First-principles data

1. AuRhSnS₃ (space group #63): r²SCAN unscreened intraband plasma energy 1.52 eV, lowest of the three principal unscreened plasma energies 1.38 eV, lowest-energy plasmon 19.24 eV, percentage of solar radiation absorbed by an opaque slab 59 %, luminous transmittance of a 10 nm thick film 34 %, width of the hyperbolic region 0.00 eV
2. Sr₄Sb₂O (space group #107), +2.4% biaxial (001) strain at constant perpendicular cell length: DD-RSH-CAM calculated E_g 1.82 eV
3. In₃Se₄ (space group #166): PBEsol fractional area of the dominant set of symmetry-equivalent faces on the Wulff polyhedron 84 %, elongation ratio of the Wulff shape 1
4. ZnAl₃SnP₅ (space group #1): HSE06 calculated E_g 2.15 eV
5. BiMoO₃ (space group #2): r²SCAN+rVV10 cell volume per atom 13.2 Å3/atom
6. Sr₅Sn₂As₆ (space group #55), 119Sn Mössbauer spectrum: r²SCAN+rVV10 isomer shift (IS) at the Sn site relative to CaSnO₃ or SnO₂ 1.70 mm/s, ΔE_Q(Sn) 0.43 mm/s, main component V_zz of the EFG tensor at Sn -4.90 ×10²¹ V/m², EFG asymmetry (Sn) 0.55
7. Fe₅(BO₃)₄ (space group #2): r²SCAN+U magnetic moment 0.00 μB per atom
8. LaCu₄Ga (space group #216): HSE06 calculated widest gap in the density of states around E_F 0.406 eV, calculated ε(lowest unoccupied) − ε(highest occupied) 0.406 eV
9. Zn₂SnTe₄ (space group #111), hole-type charge carriers: r²SCAN with spin–orbit coupling (remark: The undoped crystal's own electrons and holes change the coefficient by 10 μV/K or more up to 10¹⁹ per cm³ at 300 K, up to 10²⁰ at 600 K and up to 10²⁰ at 900 K, and the second set's often at heavier doping and lower temperature too. Those values, of which some even have their sign reversed, hang on the gap, and on giving electrons and holes the same relaxation time. r2SCAN usually makes a gap too narrow. HSE06 gives these bands a gap of 0.19 eV) peak τ-scaled power factor σS²/τ at 300 K 5.8 ×10¹⁰ W/(m K² s), peak τ-scaled power factor σS²/τ at 600 K 23 ×10¹⁰ W/(m K² s), peak τ-scaled power factor σS²/τ at 900 K 43 ×10¹⁰ W/(m K² s)
10. Cu₅Ag₃ (space group #123): r²SCAN electronic DOS at the Fermi energy 0.29 per eV per atom
11. LaMgRh₂ (space group #123): r²SCAN average Bader charge of La 1.20 e, average Bader charge of Mg 1.54 e, average Bader charge of Rh -1.37 e
12. Mg6Ni2Rh (space group Immm): r²SCAN E_form -0.19 eV per atom